| formula | symmetry | method | remark | volume of the unit cell [Å³] | number of formula units Z |
|---|---|---|---|---|---|
| CsRbCl8 | Pc | DFT (PBE) | doubtful | 682.0 | 2 |